First-principles data

Task: estimate the r2SCAN+U result for YBiCr2O8 (F222).
Answer: density 5.37 g/cm³ and energy above competing phases 45 meV/atom

Task: estimate the r2SCAN result for InGaS2 (Pmn21).
Answer: density 4.45 g/cm³

Task: estimate the r2SCAN result for Al4Sb2O9 (Pbam).
Answer: density 4.68 g/cm³, energy above competing phases 0 meV/atom and cohesive energy 5.68 eV/atom

Q: What does r2SCAN give for EuNiGa (Pnma)?
A: The largest atomic moment is 6.71 μB, the magnetisation is 0.00 T, the size of the spin polarisation at Fermi level is 0.0 % and the lead of parallel spins over the best other order is -3 meV per magnetic atom.